Zr7Ni10 (space group Cmce) by r2SCAN => mean atoms-in-molecules (AIM) charge on Zr 1.48 e, mean atoms-in-molecules (AIM) charge on Ni -1.04 e
alpha-niobium(IV) oxide, spin-unpolarized by r²SCAN+rVV10 => formation energy -2.83 eV per atom; vs observed: NbO2 (I41/a): formation enthalpy -799 kJ/mol (298 K)
SrTaO<sub>2</sub>N (strontium tantalum oxynitride) (space group No. 20) by r2SCAN => hull distance 0.0 meV atom⁻¹, E<sub>coh</sub> 6.72 eV per atom, crystal density 8.00 g/cm3, DFT+SOC formation energy -2.673 eV per atom
rock-salt cobalt monohydride by r2SCAN => crystal density 7.42 g/cm3, E<sub>coh</sub> 3.45 eV per atom
Al6Ge5 (space group R-3c), holes by r²SCAN + SOC (remark: The undoped crystal's own electrons and holes change the coefficient by 10 μV/K or more up to 10¹⁸ per cm³ at 600 K and up to 10¹⁹ at 900 K, and the second set's often at heavier doping and lower temperature too. Those values, of which some even have their sign reversed, hang on the gap, and on giving electrons and holes the same relaxation time. r2SCAN usually makes a gap too narrow. HSE06 gives these bands a gap of 0.78 eV) => largest ratio of power factor to scattering time at 300 K 21 ×10¹⁰ W/(m K² s), largest ratio of power factor to scattering time at 600 K 59 ×10¹⁰ W/(m K² s), largest ratio of power factor to scattering time at 900 K 98 ×10¹⁰ W/(m K² s)
LaYCu2O2S2 (space group P4mm) by r2SCAN => E(VB) − E(VB−1) 0.00 eV
beta-tantalum heminitride by r2SCAN => N(E<sub>F</sub>) including spin-orbit coupling 0.31 per eV per atom, E<sub>coh</sub> (SOC) 7.64 eV per atom; vs observed: Ta2N (P63/mmc): cohesive energy 7.98 eV per atom (atomization enthalpy at 298 K, thermochemical cycle)
Ba<sub>4</sub>Y<sub>2</sub>Cu<sub>6</sub>O<sub>13</sub> (YBCO6.5) (space group No. 69) by r2SCAN => formation energy -2.09 eV per atom